Simulation summary

Crystal & Symmetry & Method & Result \\
\hline
Br$_2$Pb$_3$S$_2$ & #12 & MACE-MPA-0 (machine-learned potential) & volume of the conventional unit cell 489.3 Å³; number of atoms in the cell 14; volume per atom 34.95 Å³ \\
LaPb & Pm-3m & HSEsol+SOC & volume of the conventional unit cell 61.92 Å³; number of formula units Z 1 \\
F$_7$KNaSb & #143 & r2SCAN+rVV10 & volume of the conventional unit cell (Z = 1) 175.8 Å³ \\
La2InBi & Cmcm & r2SCAN+rVV10 & volume of the conventional unit cell 560.0 Å³; number of formula units Z 4 \\
lithium yttrium telluride LiYTe$_2$ & #160 & rVV10 & volume of the conventional unit cell (hexagonal axes) 442.4 Å³; number of atoms in the cell 12 \\
As$_2$Cl$_2$Na$_3$Sb & #42 & DFT-PBEsol & volume of the conventional unit cell 755.0 Å³; number of atoms in the cell 32 \\
LuRhC2 & Amm2 & DFT-r2SCAN & volume of the conventional unit cell (Z = 2) 101.5 Å³; volume per atom 12.69 Å³ \\
Ni2BiSbP2 & P21 & PET-OMat-S (machine-learned potential) & volume of the conventional unit cell (Z = 2) 210.4 Å³ \\
PdPtCd4Mg2 & Pmm2 & DFT-PBE & volume of the conventional unit cell (Z = 1) 151.1 Å³ \\
Sc4PdPt2Au & R-3m & DFT-r2SCAN & volume of the conventional unit cell (hexagonal axes) 435.8 Å³; number of atoms in the cell 24 \\
lanthanum titanium nitride LaTiN$_2$ & #129 & DFT (LDA) & volume of the conventional unit cell 109.3 Å³; number of formula units Z 2 \\
zirconium molybdenum vanadium nitride ZrMo$_4$VN$_6$ & #146 & DFT-HSE06 & volume of the conventional unit cell (hexagonal axes, 36 atoms) 354.6 Å³; volume per atom 9.850 Å³ \\
V5TcNi2 & P-4m2 & DFT-r2SCAN & volume of the conventional unit cell 100.8 Å³; number of formula units Z 1 \\
nickel arsenide NiAs & #216 & DFT-PBE & volume of the conventional unit cell (Z = 4) 148.6 Å³; volume per atom 18.57 Å³ \\
Hf-Ti-Zr-Ag compound HfTi$_2$Zr$_6$Ag$_3$ & #65 & DFT-PBEsol & volume of the conventional unit cell (24 atoms) 475.0 Å³; volume per atom 19.79 Å³ \\
cobalt hafnium silicide Co$_2$HfSi$_2$ & #139 & r2SCAN-L & volume of the conventional unit cell (10 atoms) 131.2 Å³ \\